Computed values

[PBEsol] Zn2Cu4Si2Se7S (space group Pm, No. 6): unit cell volume = 324.8 Å³, number of formula units Z = 1
[r2SCAN+rVV10] AuBa3O4 (space group I4/mmm, No. 139): volume of the conventional unit cell (Z = 4) = 619.5 Å³, volume per atom = 19.36 Å³